Simulation summary

We ran r2SCAN on Cu1 K1 S4 Y2 (Cmcm) and found that its average longitudinal optical (LO) phonon energy is 35 meV.